First-principles data

According to PBEsol+DMFT, IrRhAl4 (space group C2/m) has an electronic specific heat coefficient of 3.036 mJ/(mol K²). According to PBEsol+DMFT, ZrPd2Ag (space group I4/mmm) has an electronic specific heat coefficient of 3.884 mJ/(mol K²). According to PBEsol+DMFT, WV3C4 (space group Amm2) has an electronic specific heat coefficient of 18.920 mJ/(mol K²). At the PBEsol+DMFT level, CaNi4Sb2 (space group I4/mcm) shows an electronic specific heat coefficient of 12.999 mJ/(mol K²). At the PBEsol+DMFT level, Ti2W10Al3Cu (space group Fmm2) shows an electronic specific heat coefficient of 32.85 mJ/(mol K²). According to PBEsol+DMFT, SnPd2SeS2 (space group C2/m) has an electronic specific heat coefficient of 8.754 mJ/(mol K²). According to PBEsol+DMFT, Ba2RuNbO6 (space group P4/mmm) (ordered P4/mmm structure with 33% unlike-atom pairs) has an electronic specific heat coefficient of 26.86 mJ/(mol K²). According to PBEsol+DMFT, TaCoTe2 (space group P21/c) (at 6 GPa) has an electronic specific heat coefficient of 7.392 mJ/(mol K²). At the PBEsol+DMFT level, PtV2S6 (space group C2/m) (+2% uniaxial strain along [010]) shows an electronic specific heat coefficient of 5.049 mJ/(mol K²). At the PBEsol+DMFT level, TaVCo3Cu (space group R3m) shows an electronic specific heat coefficient of 27.162 mJ/(mol K²). At the PBEsol+DMFT level, V2IrNi2Si4 (space group P3m1) shows an electronic specific heat coefficient of 39.393 mJ/(mol K²). According to PBEsol+DMFT, B20 MnSi (space group P213) has an electronic specific heat coefficient of 12.780 mJ/(mol K²). Measurements on MnSi (P213) find a Sommerfeld coefficient of 36 mJ/(mol K²). According to PBEsol+DMFT, CaLa2Ni2 (space group P2/m) has an electronic specific heat coefficient of 11.955 mJ/(mol K²). At the PBEsol+DMFT level, rhombohedral LaCuO3 shows an electronic specific heat coefficient of 3.685 mJ/(mol K²). According to PBEsol+DMFT, Nb2P3 (space group Cmcm) has an electronic specific heat coefficient of 6.805 mJ/(mol K²). According to PBEsol+DMFT, Heusler NbCo2Al (space group Fm-3m) (at 2 GPa) has an electronic specific heat coefficient of 24.960 mJ/(mol K²). According to PBEsol+DMFT, TaNi2B4 (space group Immm) (at 1.5 GPa) has an electronic specific heat coefficient of 6.811 mJ/(mol K²). At the PBEsol+DMFT level, Zr3Ti3CoSe2 (space group P-62m) shows an electronic specific heat coefficient of 16.209 mJ/(mol K²). At the PBEsol+DMFT level, NbCo4Ge5 (space group P4/mmm) shows an electronic specific heat coefficient of 33.16 mJ/(mol K²). According to PBEsol+DMFT, Ba4CuAgSb2O8 (space group I4/mmm) has an electronic specific heat coefficient of 8.50 mJ/(mol K²). At the PBEsol+DMFT level, the (101) surface of V5Se4 (space group I4/m) (6.2 Å film) shows an electronic specific heat coefficient of 29.988 mJ/(mol K²). According to PBEsol+DMFT, MoCuAl (space group Imma) has an electronic specific heat coefficient of 3.111 mJ/(mol K²). At the PBEsol+DMFT level, YFeIn (space group C2/m) (6 GPa) shows an electronic specific heat coefficient of 14.028 mJ/(mol K²). According to PBEsol+DMFT, Co2Rh4Ni5 (space group P-1) has an electronic specific heat coefficient of 114.3 mJ/(mol K²).